Computed values

Formula  Symmetry  System  Theory  Result
SnPd$_{4}$Y  Pbam, no. 55  -  r2SCAN meta-GGA  imaginary part of the interband dielectric function at 3 eV 11; imaginary part of the interband dielectric function at 5 eV 6.1
In$_{7}$PSb$_{6}$  I-4m2, no. 119  -  r2SCAN meta-GGA  softest optical mode frequency at q = 0 (negative if unstable) 29.39 cm⁻¹; lattice thermal conductivity at 300 K, averaged over x, y and z 9.585 W m-1 K-1; lattice thermal conductivity perpendicular to the c axis at 300 K 11.01 W m-1 K-1; Tr(κ$_{L}$)/3 at 300 K with zero isotopic mass variance 9.631 W m-1 K-1
rutile IrO$_{2}$  -  -  HSE06 hybrid DFT  magnetic moment per atom 0.00 μ_B/atom
ScY$_{5}$N$_{6}$  C2/m, no. 12  Sc$_{\mathrm{Y}}$ defect, site 4h at 0 0.17 0.5, in the growth that favours it most  r2SCAN with HSE06 band edges  formation energy ΔE$_{f}$ with the Fermi level at the center of the bandgap 0.36 eV
PbTlPS$_{4}$  Pnma, no. 62  -  r2SCAN+rVV10  Tl-site V$_{zz}$ 5.01 ×10²¹ V/m²; Tl quadrupolar asymmetry parameter η$_{Q}$ 0.53; Pb-site V$_{zz}$ 17.9 ×10²¹ V/m²; Pb quadrupolar asymmetry parameter η$_{Q}$ 0.45; P-site V$_{zz}$ 0.44 ×10²¹ V/m²; P quadrupolar asymmetry parameter η$_{Q}$ 0.25
Pb$_{6}$Sb$_{2}$O$_{13}$  Imm2, no. 44  -  r2SCAN meta-GGA  average electron effective mass 0.40 m0
Na$_{2}$Ca$_{3}$B$_{5}$O$_{18}$S$_{2}$H$_{2}$Cl  C2/c, no. 15  La$_{\mathrm{Ca}}$ defect, site 8f at 0.09 0.26 0.6, in the growth that favours it most  r2SCAN with HSE06 band edges  formation energy at the VBM for charge state +1 -2.53 eV; formation energy at the VBM for charge state 0 3.52 eV; formation energy at the VBM for charge state -1 9.92 eV
Co2 Eu1 P2  I4/mmm  -  r2SCAN+U  average spin moment per Eu atom including induced moments 7.09 μB; average spin moment per Co atom including induced moments 0.59 μB
LiY3Si2O8F2  C2/c  -  r2SCAN meta-GGA  second-order elastic constant C$_{11}$ 208 GPa; second-order elastic constant C$_{12}$ 76.6 GPa; second-order elastic constant C$_{13}$ 74.9 GPa; second-order elastic constant C$_{22}$ 192 GPa; second-order elastic constant C$_{23}$ 77.2 GPa; second-order elastic constant C$_{33}$ 204 GPa
BaGe$_{7}$P$_{12}$  R-3, no. 148  -  r2SCAN meta-GGA  rms atomic displacement of barium per Cartesian direction at 298 K 0.147 Å; rms atomic displacement of germanium per Cartesian direction at 298 K 0.086 Å; rms atomic displacement of phosphorus per Cartesian direction at 298 K 0.089 Å
IrRuLaB$_{2}$  F222, no. 22  -  r2SCAN meta-GGA  mean atomic volume 15.2 A^3/atom
Sr2MgHfS5  Cmc21  -  r2SCAN meta-GGA  second-order elastic constant C$_{11}$ 113 GPa; second-order elastic constant C$_{12}$ 22.9 GPa; second-order elastic constant C$_{13}$ 24.5 GPa; second-order elastic constant C$_{22}$ 69.5 GPa; second-order elastic constant C$_{23}$ 28.5 GPa; second-order elastic constant C$_{33}$ 49.8 GPa